First-principles data

InAl₃NSb₃ in R3m, no. 160; DFT (LDA); cell volume V (hexagonal axes, Z = 3): 601.7 Å³
CaTaN₂ in P4/nmm, no. 129; DFT-r2SCAN; cell volume V (8 atoms): 118.9 Å³
ordered Hf₀.₅Zr₀.₅S₁.₂₅Te₀.₇₅ in Pm, no. 6; r2SCAN+D3(BJ)-ATM; cell volume V: 316.6 Å³; number of atoms in the cell: 12
α-Ca; PET-MAD-S 1.6 (machine-learned potential); cell volume V: 172.5 Å³; number of atoms in the cell: 4
ZnO in F-43m; PBE+D3; cell volume V (8 atoms): 97.55 Å³
Ba₃Ir₂Ga₃ in Cmcm, no. 63; DFT-r2SCAN; cell volume V: 865.0 Å³; number of formula units Z: 4
W₅Mo₃ in P4/mmm, no. 123; DFT-HSE06; cell volume V: 125.3 Å³; number of formula units Z: 1
Hf₂TiSnTe₈ in P2/m, no. 10; r2SCAN+D3(BJ); cell volume V: 367.7 Å³; number of formula units Z: 1; volume per atom: 30.64 Å³
As4Sb4Se5STe6 in P-1; PET-OMat-S+D3(BJ) (machine-learned potential); cell volume V: 534.9 Å³; number of formula units Z: 1
BC8 Si; DFT-r2SCAN; cell volume V: 293.2 Å³; number of atoms in the cell: 16; volume per atom: 18.32 Å³
Rh in R3̄m, no. 166; DFT-r2SCAN; cell volume V (hexagonal axes): 124.2 Å³; number of atoms in the cell: 9; volume per atom: 13.80 Å³
BaMg2AsSb in P3m1; DFT-PBEsol; cell volume V (Z = 1): 145.3 Å³; volume per atom: 29.06 Å³
BaLa₂Ru₆Sb₆ in Fmmm, no. 69; PET-OMAD-S (machine-learned potential); cell volume V: 1318 Å³; number of formula units Z: 4
α-FeF₃; DFT-r2SCAN; cell volume V (hexagonal axes, Z = 6): 307.4 Å³
Ti2AgCu in P4mm; DFT-PBEsol; cell volume V (Z = 1): 60.45 Å³
Ta₇Ni in I4/mmm, no. 139; MS-PBEl; cell volume V: 269.9 Å³; number of atoms in the cell: 16
Sc₅GeS₄ in I4/m, no. 87; SevenNet-l3i5 (machine-learned potential); cell volume V: 373.2 Å³; number of atoms in the cell: 20; volume per atom: 18.66 Å³
β-Ca₃N₂; MS1; cell volume V (hexagonal axes, Z = 6): 559.6 Å³
Cu₃AuS₂ in R3̄m, no. 166; DFT-r2SCAN; cell volume V (hexagonal axes): 375.5 Å³; number of atoms in the cell: 18
SnGeSb₂Te₅ in Cm, no. 8; SevenNet-l3i5 (machine-learned potential); cell volume V (Z = 2): 606.6 Å³; volume per atom: 33.70 Å³
Al6AsPS4 in C2/m; PET-MAD-S 1.6 (machine-learned potential); cell volume V (24 atoms): 405.6 Å³
Ba₂Sr₂O₃ in Cmm2, no. 35; LAK; cell volume V (Z = 2): 417.7 Å³
ordered Zr₀.₅Ti₀.₅O₂ in Pmn2₁, no. 31; rigid-ion Morse (force field); cell volume V: 231.5 Å³; number of atoms in the cell: 12; volume per atom: 19.30 Å³
Fe2InGe in Fm-3m; DFT-PBEsol (remark: not the ground state); cell volume V (16 atoms): 219.1 Å³; volume per atom: 13.69 Å³
YScAs₂O₈ in I4̄m2, no. 119; DFT-r2SCAN; cell volume V: 296.2 Å³; number of atoms in the cell: 24
Pb2Sn2SeTe2S in Pm; DFT-PBEsol; cell volume V: 469.5 Å³; number of formula units Z: 2
Rb₂KPdF₆ in I4/m, no. 87; DFT-r2SCAN; cell volume V: 358.2 Å³; number of formula units Z: 2
MgSi(BO3)2 in R-3; DFT-r2SCAN; cell volume V (hexagonal axes, Z = 3): 245.7 Å³; volume per atom: 8.190 Å³
Sn₄SbTe₂ in R3̄m, no. 166; DFT-r2SCAN; cell volume V (hexagonal axes): 2790 Å³; number of atoms in the cell: 84
CSi₇ in R3m, no. 160; DFT-PBEsol; cell volume V (hexagonal axes, Z = 3): 421.1 Å³
ScAl₃O₆ in R3, no. 146; DFT-r2SCAN; cell volume V (hexagonal axes): 276.3 Å³; number of formula units Z: 3
CsKTeS2 in Cmc21; r2SCAN+rVV10; cell volume V: 654.0 Å³; number of atoms in the cell: 20; volume per atom: 32.70 Å³